[r2SCAN+U] SrBiCr2O6 (P1, triclinic): distance to the next valence band of its spin = 0.05 eV